DFT results

Sr2PdAl [R3m]; rev-vdW-DF2; volume of the unit cell (hexagonal axes, 12 atoms) 400.6 Å³
Ag2CdSiS4 [I-42m]; r2SCANh; conventional cell volume (Z = 2) 356.2 Å³